r²SCAN gives rhombohedral Zn5Sn3Se8 (zinc tin selenide) in R-3m a lowest Γ-point phonon frequency excluding acoustic modes (imaginary reported as negative) of -48.36 cm-1.
GGA-PBEsol gives monoclinic InAlPSb in P2_1/m a lowest Γ-point phonon frequency excluding acoustic modes (imaginary reported as negative) of 19.24 cm-1.
r²SCAN gives trigonal SrCaNI in P-3m1 ((0001)-plane biaxial strain: -1.5%) a lowest Γ-point phonon frequency excluding acoustic modes (imaginary reported as negative) of 49.49 cm-1, an ε_∞ (isotropic average) of 5.144, a n_∞ (orientational average) of 2.268 and a refractive index difference n_e − n_o of 0.011.
GGA-PBEsol gives BaIr2Cu in R3m (-3.6% biaxial strain in the (0001) plane, other dimensions held) a lowest Γ-point phonon frequency excluding acoustic modes (imaginary reported as negative) of 61.97 cm-1.
GGA-PBEsol gives trigonal Al6P2AsSb3 in P3m1 a lowest Γ-point phonon frequency excluding acoustic modes (imaginary reported as negative) of 34.29 cm-1.
GGA-PBEsol predicts that hexagonal CsNbS2 (cesium niobium sulfide) in P-6m2 has a lowest Γ-point phonon frequency excluding acoustic modes (imaginary reported as negative) of 73.91 cm-1.
SG4 gives tetragonal Ag2HgSiSe4 in I-42m a lowest Γ-point phonon frequency excluding acoustic modes (imaginary reported as negative) of 12.42 cm-1.
r²SCAN gives Sr2InO3Cl in P4/nmm a lowest Γ-point phonon frequency excluding acoustic modes (imaginary reported as negative) of -55.24 cm-1, an ε_∞ (isotropic average) of 3.563, a n_∞ (orientational average) of 1.888 and a refractive index difference n_e − n_o of -0.007.
MACE-MPA-0 (machine-learned potential) predicts that C15 NbCo2 in Fd-3m has a lowest Γ-point phonon frequency excluding acoustic modes (imaginary reported as negative) of 72.61 cm-1.
HSE predicts that rhombohedral W2GaC (tungsten gallium carbide) in R3m has a lowest Γ-point phonon frequency excluding acoustic modes (imaginary reported as negative) of 109.8 cm-1.
r²SCAN predicts that monoclinic TiReSn2S8 (titanium rhenium tin sulfide) in C2/m (with the lattice vectors of ZrReSn2S8) has a lowest Γ-point phonon frequency excluding acoustic modes (imaginary reported as negative) of -81.49 cm-1.
r²SCAN gives trigonal Be3Zn5S7Se in P3m1 a lowest Γ-point phonon frequency excluding acoustic modes (imaginary reported as negative) of 36.81 cm-1, a lattice thermal conductivity perpendicular to the c axis at 300 K of 14.06 W/(m K), a c-axis lattice thermal conductivity at 300 K of 9.236 W/(m K) and an isotopically pure lattice thermal conductivity κ_pure at 300 K, averaged over x, y and z of 13.09 W/(m K).